Calculated properties

1. stannite CuZn2GaSe4 (I-42m), temperature: 300: Boltzmann equation in PET-MAD, on a structure that the potential relaxed and DFT didn't share of the lattice thermal conductivity that is tunnelling between modes at 300 K by the Boltzmann equation in a learned potential 1.72 %, share of the heat-carrying phonons' scattering that is by four-phonon collisions at 300 K by the Boltzmann equation in a learned potential 15.0 %, free path beyond which half of the heat is carried at 300 K by the Boltzmann equation in a learned potential 147.2 nm, lattice thermal conductivity along a at 300 K by the Boltzmann equation in a learned potential 8.01 W/(m K), lattice thermal conductivity along b at 300 K by the Boltzmann equation in a learned potential 8.01 W/(m K), lattice thermal conductivity along c at 300 K by the Boltzmann equation in a learned potential 8.26 W/(m K)
2. Hf₂ZrSe₆ (No. 164): HSE06 theoretical band gap 1.0 eV
3. AgHg₂BSe₄ (No. 82): r²SCAN+rVV10 field gradient Vzz (Se) 18.2 ×10²¹ V/m², field gradient's asymmetry (Se) 0.86
4. GeB₃(011) (No. 74), 2 B termination above GeB₃, from the bulk band edges: HSE06 surface electron affinity 4.1 eV
5. MgZnGa (No. 38): r2SCAN reflectance (450 nm) 73 %, reflectance (550 nm) 67 %, reflectance (633 nm) 65 %, reflectance (650 nm) 68 %
6. C14H10MnN6Ni (C2/m): r²SCAN+rVV10 net moment 0.0 μB/atom
7. Ag₂SnTe₂Se (No. 36), Sn-on-Ag antisite, growth conditions most conducive to defect formation: r²SCAN+rVV10 with HSE06 band edges (remark: further charges may be stable) formation energy with Fermi level at valence band top (charge +3) 1.45 eV, formation energy with Fermi level at valence band top (charge +1) 0.57 eV, formation energy with Fermi level at valence band top (charge -1) 1.61 eV
8. Sc₂MgRh₃ (No. 164): r2SCAN (remark: metallic, and in good metals electrons carry most of the heat) bulk over shear modulus 2.19, longitudinal sound speed 5.59 km/s, transverse sound speed 2.98 km/s, mean sound speed 3.33 km/s, Debye temperature 394 K, minimum lattice thermal conductivity 1.0 W/(m K)